DFT results

- LaB3O6 (C2/c): DFT (r2SCAN) convex hull distance ΔE$_{hull}$ 7 meV atom⁻¹, cohesive energy per atom 6.93 eV atom⁻¹, density ρ 4.20 g/cm^3; vs lab value: density = 4.18 g/cm³ (monoclinic, single crystal)
- TeSO4 (Ima2), (100) surface, 9.9 Å film: DFT (r2SCAN) surface IP 6.60 eV
- Ba3PdAl10O20 (C2/m), holes: r2SCAN + spin-orbit coupling maximum power factor divided by relaxation time at 300 K 7.0 ×10¹⁰ W/(m K² s), maximum power factor divided by relaxation time at 600 K 9.6 ×10¹⁰ W/(m K² s), maximum power factor divided by relaxation time at 900 K 10 ×10¹⁰ W/(m K² s)
- Ga4P3Sb (I-42m): HISS computed energy gap 1.92 eV